Calculated properties

According to DFT-r2SCAN, La6RhAu3 (space group P21/c) has a field gradient Vzz (Rh) of 6.87 ×10²¹ V/m² and a field gradient's asymmetry (Rh) of 0.38. At the HSE06+SOC level, holes in Bi2WO4(TeO3)2 (space group C2/c) shows a Seebeck coefficient at 600 K (doping 1e+18 per cm³) of 693 μV/K, a Seebeck coefficient at 600 K (doping 1e+19 per cm³) of 495 μV/K, a Seebeck coefficient at 600 K (doping 1e+20 per cm³) of 300 μV/K and a Seebeck coefficient at 600 K (doping 1e+21 per cm³) of 125 μV/K. At the r2SCAN+rVV10 level, melt-quenched amorphous Si21.3Al20.4O28.6N29.7 (remark: a learned potential made the glass) shows a density of 2.950 g/cm³, a Young's modulus of 174.633 GPa, a mean coordination of the cations of 4.092, a mean bond length of 1.772 Å and a formation energy of -2.045 eV/atom. According to HSE06+D3, Ni2ZrAl (space group Fm-3m) has a formation energy of -0.68 eV per atom. According to DFT-r2SCAN, Al4P2AsSb (space group Amm2) (+0.75% (001) biaxial strain) has a longest distance from As to its first shell of neighbours of 2.494 Å and a strain normal to the (001) plane of -0.725 %. According to MACE-MPA-0 (machine-learned potential), SrPdCuAsSb (space group P4/nmm) has a lowest optical phonon at the zone centre (negative if imaginary) of 37.26 cm⁻¹. According to r2SCAN+rVV10, K2ThGeTe4 (space group P2/m) has an energy above hull of 55 meV/atom, a cohesive energy of 3.86 eV/atom, a density of 5.23 g/cm³ and a formation energy with spin-orbit coupling of -1.068 eV/atom. According to GFN1-xTB (tight binding), ZnHgPb8Se8Te2 (space group Amm2) (remark: doubtful: the cell and its end members may not have kept one structure) has an energy of mixing from HgPb4Se4Te and ZnPb4Se4Te in the I4mm structure of -4.706 meV/atom. According to DFT-r2SCAN, Cu2Au6Ge (space group C2/m) has an interband ε2 (3 eV) of 9.9 and an interband ε2 (5 eV) of 5.7. According to DFT-r2SCAN, Y4Ni3In16 (space group P4/mmm) has a colour CIELAB (L*) of 84, a colour CIELAB (a*) of -1, a colour CIELAB (b*) of 1 and a colour CIELAB (C*) of 1. At the DFT-PBEsol level, Cs3Rb2AuSb2 (space group R-3m) shows a formation energy of -0.47 eV per atom. According to DFT-HSE06, a N_O center in cubic double perovskite barium magnesium tungstate has a transition level above valence band (+3/+2) of 0.29 eV, a transition level below conduction band (+3/+2) of 4.03 eV, a transition level above valence band (+2/+1) of 1.40 eV, a transition level below conduction band (+2/+1) of 2.92 eV, a transition level above valence band (+1/0) of 1.47 eV and a transition level below conduction band (+1/0) of 2.84 eV.